DFT-r2SCAN gives tetragonal ScNb$_5$Cu$_3$ (P4/nmm) (spin-orbit: if heavy) a logarithmic moment ω$_{log}$ of the Eliashberg spectral function at the r2SCAN level, after any spin-orbit correction of 13.3 meV, an intrinsic London penetration depth from r²SCAN, with any correction for spin-orbit coupling of 56 nm, a ξ$_0$ (clean limit, r2SCAN + any SOC correction) of 36 nm, a r2SCAN Fermi-surface spread of the superconducting gap Δ$_k$, including any spin-orbit correction of 64 % and a r2SCAN λ⟨ω²⟩ with spin-orbit correction where applied of 259 meV². r2SCAN + SOC gives orthorhombic NbFeP (Pnma) (remark: The undoped crystal's own electrons and holes change the coefficient by 10 μV/K or more up to 10²¹ per cm³ at 300 K, up to 10²¹ at 600 K and up to 10²¹ at 900 K, and the second set's often at heavier doping and lower temperature too. Those values, of which some even have their sign reversed, hang on the overlap, and on giving electrons and holes the same relaxation time. r2SCAN can close a real gap) an undoped Seebeck coefficient at 300 K in the density-of-states scattering model of -1 μV/K, an undoped Seebeck coefficient at 600 K in the density-of-states scattering model of -2 μV/K and an undoped Seebeck coefficient at 900 K in the density-of-states scattering model of 0 μV/K.